DFT results

NbRhS4 [Pmn21] | r2SCAN+rVV10 | potential-well depth of the polar phase (upper limit) 3.2 meV atom⁻¹ | total-energy difference E(nonpolar reference) − E(polar) 3.2 meV atom⁻¹